GGA-PBE gives Pb₂SSe in R3̄m a unit cell volume (hexagonal axes) of 342.6 Å³ and a number of formula units Z of 3.
revPBE gives Ag₂MnSi in Fm3̄m a volume of the conventional unit cell of 269.2 Å³ and a number of formula units Z of 4.
PET-OMAD-S (machine-learned potential) predicts that Mg₅RhHg in C2/m has a unit-cell volume (Z = 2) of 278.5 Å³ and a volume per atom of 19.89 Å³.
MACE-MPA-0 (machine-learned potential) gives In₂AlSb₃ in I4/mmm a conventional cell volume (12 atoms) of 325.4 Å³.
HSE gives Nb3Ta in Fm-3m a cell volume of 286.1 Å³ and a number of atoms in the cell of 16.
r²SCAN gives KSeO3F in P-3m1 a volume of the conventional unit cell of 248.6 Å³, a number of atoms in the cell of 12 and a volume per atom of 20.72 Å³.
r²SCAN predicts that ScHf₃Ti₅ in P6̄2m has a cell volume of 176.8 Å³ and a number of atoms in the cell of 9.
optB88-vdW gives WGe₂ in I4/mmm a unit-cell volume of 93.18 Å³ and a number of atoms in the cell of 6.
PET-OMat-S+D3(BJ) (machine-learned potential) gives β-GaSe in P6₃/mmc a cell volume of 196.6 Å³, a number of atoms in the cell of 8 and a volume per atom of 24.58 Å³.
GGA-PBEsol gives CrSeO6 in P4/mmm a cell volume V (Z = 1) of 93.30 Å³.
PET-MAD-S 1.6 (machine-learned potential) gives InGa3As3P in Amm2 a cell volume of 377.1 Å³ and a number of atoms in the cell of 16.
r²SCAN predicts that MgRhAl₄ in Pmma has a cell volume (12 atoms) of 205.4 Å³.